SrFeTeO6 (P-31c, No. 163) / r2SCAN+U / G-modulus: 44.8 GPa / Young modulus: 117 GPa / Poisson's coefficient ν: 0.30 / mass density: 4.92 g/cc / incompressibility K: 92.5 GPa / elastic anisotropy index Aᵁ: 1.1
ZrRh5Al4 (P4/mmm, No. 123) / r²SCAN / width of the hyperbolic frequency range: 0.00 eV / mean ε2 over 800–2500 nm (interband only, no Drude term): 26